Calculated properties

CH7N7O4 [Pc, monoclinic]
functional: PET-OMat-S+D3(BJ) (machine-learned potential)
unit cell volume: 349.7 Å³
number of atoms in the cell: 38

TiRuNiPt [P4mm]
functional: PBEsol
volume of the unit cell: 54.10 Å³
number of atoms in the cell: 4

Mg2YTaO6 [P4/mmm, tetragonal]
functional: r2SCAN
unit-cell volume: 138.7 Å³
number of atoms in the cell: 10

Fe5NiPt6 [Immm, orthorhombic]
functional: r2SCAN
remark: not the ground state
unit cell volume (24 atoms): 331.3 Å³
volume per atom: 13.80 Å³

Ta2VN3 [P-62c]
functional: PBEsol
volume of the conventional unit cell (12 atoms): 126.4 Å³

CoAlGe [Pnma, orthorhombic]
functional: PBEsol
unit-cell volume (12 atoms): 169.5 Å³

In6NSb2PAs2 [Cm, monoclinic]
functional: PBEsol
cell volume V: 648.0 Å³
number of formula units Z: 2
volume per atom: 27.00 Å³

ZrTiCo2Cu2In2 [P-4m2, tetragonal]
functional: LDA
volume of the conventional unit cell: 114.3 Å³
number of formula units Z: 1

BaSrBiFeO6 [F-43m, cubic]
functional: r2SCAN+U
unit-cell volume (Z = 4): 549.6 Å³
volume per atom: 13.74 Å³

In4GaSb5 [Imm2, orthorhombic]
functional: PET-OMat-S (machine-learned potential)
cell volume: 703.4 Å³
number of formula units Z: 2

C4N2H12Cl [P2_1/c, monoclinic]
functional: PBEsol
volume of the unit cell (Z = 4): 646.3 Å³

Al5NP3As [Imm2]
functional: PBEsol
conventional cell volume: 365.9 Å³
number of atoms in the cell: 20
volume per atom: 18.30 Å³

Y2Rh2Sb [Immm, orthorhombic]
functional: r2SCAN
volume of the unit cell (10 atoms): 211.0 Å³

WNb4 [P-1, triclinic]
functional: PBEsol
conventional cell volume (5 atoms): 85.31 Å³

PtLi [Pmmn, orthorhombic]
functional: SevenNet-l3i5 (machine-learned potential)
volume of the unit cell: 58.97 Å³
number of formula units Z: 2

K2AuCl4 [P4/mmm]
functional: optB88-vdW
volume of the unit cell (7 atoms): 201.3 Å³
volume per atom: 28.76 Å³